Computed values

GaAs/AlAs₀.₄₃₇₅P₀.₅₆₂₅ interface grown on GaAs(001) by HSE06 with spin–orbit coupling → CBO (second layer relative to the first layer) -0.166 eV, VBO (first layer relative to the second layer) 0.764 eV, theoretical energy gap of the first layer 1.304 eV, theoretical energy gap of the second layer 1.902 eV
β-Al₁.₅Ga₀.₅O₃/β-Al₀.₂₅Ga₁.₇₅O₃ interface grown on β-Al₁.₅Ga₀.₅O₃(010) by a dielectric-dependent hybrid with spin–orbit coupling → CBO (second layer relative to the first layer) -1.337 eV, theoretical energy gap of the first layer 7.064 eV, theoretical energy gap of the second layer 5.528 eV
GaAs/In₀.₁₈₇₅Al₀.₇₅Ga₀.₀₆₂₅As interface grown on GaAs(001) by HSE06 with spin–orbit coupling → CBO (second layer relative to the first layer) 0.177 eV, VBO (first layer relative to the second layer) 0.359 eV, theoretical energy gap of the first layer 1.304 eV, theoretical energy gap of the second layer 1.840 eV
InAs₀.₈₁₂₅P₀.₁₈₇₅/In₀.₈₁₂₅Al₀.₁₈₇₅As interface grown on InAs₀.₈₁₂₅P₀.₁₈₇₅(001) by HSE06 with spin–orbit coupling → CBO (second layer relative to the first layer) 0.161 eV, VBO (first layer relative to the second layer) 0.009 eV, theoretical energy gap of the first layer 0.484 eV, theoretical energy gap of the second layer 0.653 eV